[r2SCAN] Ce2Sn5Bi in I4/mmm: largest local moment = 0.98 μ_B, Fermi-level spin polarization magnitude = 0.0 %
[Boltzmann equation in r2SCAN] orthorhombic TiNaCs3O4 in No. 62, temperature: 300: directionally averaged lattice thermal conductivity κL at 300 K from the r2SCAN phonon BTE = 0.53 W/m·K, smallest principal value of the lattice thermal conductivity tensor at 300 K from the Boltzmann transport equation with r²SCAN = 0.48 W/m·K, r2SCAN Boltzmann-transport lattice thermal conductivity anisotropy (highest/lowest direction) at 300 K = 1.19, mean relative phonon linewidth at 300 K (r2SCAN) = 6.8 %, relative coherence contribution to the lattice thermal conductivity at 300 K (r2SCAN) = 46 %
[PBE+D2] (0001) ilmenite-type NbLiO3 surface, d_slab = 18.9 Å (remark: doubtful: it includes the strain energy of another functional's geometry): surface energy γ = 0.6 J m⁻²
[r2SCAN] tetragonal KBr2Cl in No. 129: net magnetic moment μ = 0.0 Bohr magnetons per atom
[PBE] Be2(BO3)F in R32: net magnetic moment μ = 0.0 Bohr magnetons per atom
[HSE06+D3] monoclinic UTeO6 in No. 14: E_f = -1.9 eV atom⁻¹
[PBEsol] antifluorite Na2Se: lowest Γ-point phonon frequency excluding acoustic modes (imaginary reported as negative) = 157.5 1/cm, κl,avg (300 K) = 4.192 W/m·K, Tr(κL)/3 at 300 K with zero isotopic mass variance = 4.236 W/m·K
[r2SCAN] KFeS2 in P21/c: E_f = -1.0 eV atom⁻¹
[r2SCAN] cubic NiMgTbH4 in No. 198: theoretical density = 5.60 g/cm^3, formation energy ΔEcp relative to the most competing phases = 110 meV atom⁻¹, DOS(EF) = 0.29 per eV per atom
[VASP (PBEsol)] GaSe, doped with 10^19.9 cm⁻³ Mg, grown at 900 °C with anion share 1: log10 of the hole concentration in cm⁻³ = 19.31, log10(compensating charge concentration [cm^-3]) = 19.58
[r2SCAN] Na4Ba5W7O28 in P-4: volume = 16 Å^3/atom
[PBEsol] trigonal AlScAs2 in No. 156: theoretical density = 3.624 g/cm^3, average nearest-neighbor distance ⟨dNN⟩ = 2.500 angstrom, cell length a = 4.132 angstrom, c = 6.872 angstrom, ⟨d⟩ from the As site to its 4 NNs = 2.547 angstrom